monoclinic bismuth dioxide (BiO₂) (space group C2/c, No. 15) was studied in DFT (PBEsol), where its conventional cell volume equals 338.9 Å³, its number of atoms in the cell equals 24 and its volume per atom equals 14.12 Å³.
tetragonal cesium lead bromide (CsPbBr₃) (space group I4/mcm, No. 140) was studied in PET-OMAD-S (machine-learned potential), where its unit cell volume equals 781.7 Å³, its number of atoms in the cell equals 20 and its volume per atom equals 39.09 Å³.
NiAs-type scandium monotelluride was studied in r2SCAN+SOC, where its volume of the unit cell equals 102.6 Å³, its number of atoms in the cell equals 4 and its volume per atom equals 25.65 Å³.
triclinic C₁₂H₁₂F₁₂ (space group P1̄, No. 2) was studied in rVV10, where its unit-cell volume (Z = 1) equals 332.1 Å³.
Within PET-OMAD-S+D3(BJ) (machine-learned potential), monoclinic HfSnS₂Se₂ (space group P2/m, No. 10) is found to have a unit-cell volume of 133.1 Å³ and a number of atoms in the cell of 6.
SrCaPd (space group P21/c) was studied in r2SCAN meta-GGA, where its unit-cell volume (Z = 4) equals 381.1 Å³.
CoMn2S3 (space group Cc) was studied in r2SCAN+rVV10, where its cell volume V equals 476.9 Å³ and its number of atoms in the cell equals 24.
monoclinic RuPtNi₂Al₈ (space group C2, No. 5) was studied in PET-OMat-S (machine-learned potential), where its volume of the conventional unit cell equals 374.7 Å³ and its number of formula units Z equals 2.
ZrTiPd2Si4 (space group Pm) was studied in PET-OMAD-S (machine-learned potential), where its unit-cell volume equals 121.5 Å³ and its number of formula units Z equals 1.
Within r2SCAN+rVV10, orthorhombic BiAlSe₃ (space group Ama2, No. 40) is found to have a cell volume V (20 atoms) of 583.8 Å³.
Within PET-OMat-S (machine-learned potential), Ni9ZnSi2 (space group P4/mmm) is found to have a volume of the unit cell of 131.1 Å³ and a number of atoms in the cell of 12.
Co3Si (space group Cmcm) was studied in r2SCAN meta-GGA, where its unit cell volume (16 atoms) equals 167.8 Å³.